First-principles data

## thallium bismuth ditelluride (TlBiTe2) in R-3m
r2SCAN+rVV10 results
root-mean-square displacement of Tl along one axis at 0 K: 0.045 angstrom
root-mean-square displacement of Bi along one axis at 0 K: 0.039 angstrom
root-mean-square displacement of Te along one axis at 0 K: 0.041 angstrom

## chalcopyrite silver aluminium diselenide
r2SCAN results
root-mean-square displacement of Ag along one axis at 0 K: 0.055 angstrom
root-mean-square displacement of Al along one axis at 0 K: 0.053 angstrom
root-mean-square displacement of Se along one axis at 0 K: 0.045 angstrom

## Ti2Y2LiO5S2 in Immm
r2SCAN results
root-mean-square displacement of Li along one axis at 0 K: 0.096 angstrom
root-mean-square displacement of Y along one axis at 0 K: 0.038 angstrom
root-mean-square displacement of Ti along one axis at 0 K: 0.038 angstrom
root-mean-square displacement of O along one axis at 0 K: 0.057 angstrom
root-mean-square displacement of S along one axis at 0 K: 0.049 angstrom

## YAgTeSe in Cmm2
r2SCAN+rVV10 results
root-mean-square displacement of Ag along one axis at 0 K: 0.054 angstrom
root-mean-square displacement of Y along one axis at 0 K: 0.043 angstrom
root-mean-square displacement of Te along one axis at 0 K: 0.040 angstrom
root-mean-square displacement of Se along one axis at 0 K: 0.045 angstrom

## PdLi2F6 in P42/mnm
r2SCAN results
root-mean-square displacement of Li along one axis at 0 K: 0.089 angstrom
root-mean-square displacement of Pd along one axis at 0 K: 0.034 angstrom
root-mean-square displacement of F along one axis at 0 K: 0.063 angstrom

## mercuric peroxide (HgO2) in C2/m
r2SCAN+rVV10 results
root-mean-square displacement of Hg along one axis at 0 K: 0.038 angstrom
root-mean-square displacement of O along one axis at 0 K: 0.069 angstrom

## MgNaAs in P4/nmm
r2SCAN results
root-mean-square displacement of Na along one axis at 0 K: 0.082 angstrom
root-mean-square displacement of Mg along one axis at 0 K: 0.058 angstrom
root-mean-square displacement of As along one axis at 0 K: 0.044 angstrom

## Zn2LiRbO3 in P42/mnm
r2SCAN results
root-mean-square displacement of Rb along one axis at 0 K: 0.048 angstrom
root-mean-square displacement of Li along one axis at 0 K: 0.075 angstrom
root-mean-square displacement of Zn along one axis at 0 K: 0.042 angstrom
root-mean-square displacement of O along one axis at 0 K: 0.058 angstrom

## SrZr4As6O24 in R-3
r2SCAN results
root-mean-square displacement of Sr along one axis at 0 K: 0.055 angstrom
root-mean-square displacement of Zr along one axis at 0 K: 0.035 angstrom
root-mean-square displacement of As along one axis at 0 K: 0.037 angstrom
root-mean-square displacement of O along one axis at 0 K: 0.066 angstrom

## WCoZn2O6 in R3
r2SCAN+U results
root-mean-square displacement of Zn along one axis at 0 K: 0.047 angstrom
root-mean-square displacement of Co along one axis at 0 K: 0.041 angstrom
root-mean-square displacement of W along one axis at 0 K: 0.028 angstrom
root-mean-square displacement of O along one axis at 0 K: 0.056 angstrom

## Sr2FeRhO6 in R-3
r2SCAN+U results
root-mean-square displacement of Sr along one axis at 0 K: 0.041 angstrom
root-mean-square displacement of Fe along one axis at 0 K: 0.038 angstrom
root-mean-square displacement of Rh along one axis at 0 K: 0.029 angstrom
root-mean-square displacement of O along one axis at 0 K: 0.061 angstrom

## BeHgTe2 in Pmc21
r2SCAN+rVV10 results
root-mean-square displacement of Hg along one axis at 0 K: 0.043 angstrom
root-mean-square displacement of Be along one axis at 0 K: 0.074 angstrom
root-mean-square displacement of Te along one axis at 0 K: 0.040 angstrom